When tetragonal AgGa2Zr [P4/mmm] is calculated with DFT (r2SCAN), the cell volume is 70.03 Å³ and the number of atoms in the cell is 4.
We ran DFT (PBEsol) on tetragonal HfO6Pb2Ti [P4/mmm] and found that its cell volume is 129.5 Å³, its number of atoms in the cell is 10 and its volume per atom is 12.95 Å³.
We ran DFT (r2SCAN) on monoclinic SnB4O7 (tin tetraborate) [Cc] and found that its cell volume is 608.2 Å³ and its number of formula units Z is 4.
When monoclinic C2H8CdI2N4O2 [P21/c] is calculated with rVV10, the cell volume is 1031 Å³, the number of atoms in the cell is 76 and the volume per atom is 13.57 Å³.
When orthorhombic Ba2HfO6Ti [Amm2] is calculated with DFT (r2SCAN), the cell volume is 278.2 Å³ and the number of formula units Z is 2.
We ran PET-OMat-S (machine-learned potential) on tetragonal ZnCN2 (zinc cyanamide) [I-4m2] and found that its cell volume (Z = 2) is 107.9 Å³.
We ran DFT (r2SCAN) on cubic NaO3Ru [Pn-3] and found that its cell volume (60 atoms) is 770.4 Å³.
We ran DFT (PBE) on monoclinic CdGeNa2S4 [Pc] and found that its cell volume is 418.9 Å³ and its number of formula units Z is 2.
We ran CHGNet 0.3.0 (machine-learned potential) on orthorhombic GaYZn [Imm2] and found that its cell volume is 242.7 Å³ and its number of atoms in the cell is 12.
We ran PBE+U on Cr3SbF12 [Im-3m] and found that its cell volume (32 atoms) is 520.6 Å³.
We ran DFT (r2SCAN) on orthorhombic NbO4V [F222] and found that its cell volume is 291.8 Å³ and its number of atoms in the cell is 24.
When cubic Ca4Pt [Pm-3m] is calculated with SCAN+rVV10, the cell volume is 179.2 Å³ and the number of atoms in the cell is 5.
We ran DFT (r2SCAN) on VRh8 [I4/mmm] and found that its cell volume is 245.0 Å³, its number of formula units Z is 2 and its volume per atom is 13.61 Å³.
When cubic Co3O4 (tricobalt tetroxide) [Fd-3m] is calculated with r2SCAN+rVV10, the cell volume is 516.3 Å³, the number of formula units Z is 8 and the volume per atom is 9.220 Å³.
We ran HISS on RbBiIn2I6 [R3] and found that its cell volume (hexagonal axes) is 1482 Å³, its number of formula units Z is 3 and its volume per atom is 49.40 Å³.
When orthorhombic K2Se2Te [Imm2] is calculated with DFT (r2SCAN), the cell volume is 317.6 Å³ and the number of formula units Z is 2.
We ran DFT (r2SCAN) on orthorhombic Ba2F6K [Immm] and found that its cell volume is 356.0 Å³ and its number of formula units Z is 2.
We ran r2SCAN+rVV10 on monoclinic NiS3Ta [P21/m] and found that its cell volume is 189.0 Å³ and its number of atoms in the cell is 10.
We ran PET-OMat-S (machine-learned potential) on tetragonal CoScSi [P4/nmm] and found that its cell volume (6 atoms) is 91.32 Å³.
We ran PET-OMAD-S+D3(BJ) (machine-learned potential) on AgSbSe [Pnma] and found that its cell volume is 325.8 Å³ and its number of formula units Z is 4.
When monoclinic CO40Si7Zn16 [Cm] is calculated with DFT (r2SCAN), the cell volume (Z = 2) is 1704 Å³.
We ran WC on tetragonal Pd3Pt [I4/mmm] and found that its cell volume is 118.2 Å³, its number of formula units Z is 2 and its volume per atom is 14.77 Å³.
When rhombohedral F6LiPu [R-3] is calculated with DFT (r2SCAN), the cell volume (hexagonal axes) is 330.7 Å³, the number of formula units Z is 3 and the volume per atom is 13.78 Å³.
We ran HSE06+D3 on trigonal GaInSe2 [P3m1] and found that its cell volume is 219.2 Å³ and its number of atoms in the cell is 8.
When cubic AcTl3 [Pm-3m] is calculated with DFT (r2SCAN), the cell volume (4 atoms) is 123.9 Å³.
When Bi2CuO4 [I4/mmm] is calculated with PET-OMat-S (machine-learned potential), the cell volume (Z = 2) is 196.2 Å³.
When triclinic NbBr5 (niobium pentabromide) [P-1] is calculated with r2SCAN+D4, the cell volume (Z = 2) is 381.0 Å³ and the volume per atom is 31.75 Å³.
We ran DFT (PBEsol) on orthorhombic AlCoPtTi [F222] and found that its cell volume (Z = 4) is 214.3 Å³.
When MnP-type molybdenum monoarsenide is calculated with optB88-vdW, the cell volume is 135.4 Å³ and the number of formula units Z is 4.
When hexagonal GaInLu [P-6m2] is calculated with hybrid DFT (HSE06), the cell volume (Z = 1) is 65.75 Å³.
When orthorhombic GaSe (gallium selenide) [Pnnm] is calculated with DFT (r2SCAN) (remark: doubtful: two programs disagree under PBEsol), the cell volume is 210.5 Å³, the number of formula units Z is 4 and the volume per atom is 26.32 Å³.
When La4N2Se3 [C2/m] is calculated with DFT (PBE), the cell volume is 487.1 Å³, the number of formula units Z is 2 and the volume per atom is 27.06 Å³.